DFT results

We ran PET-MAD-S 1.6 (machine-learned potential) on HfTi2Ga [Pmmm] (remark: without LO-TO splitting) and found that its highest phonon wavenumber at q = 0 (without LO–TO splitting) is 236 cm-1.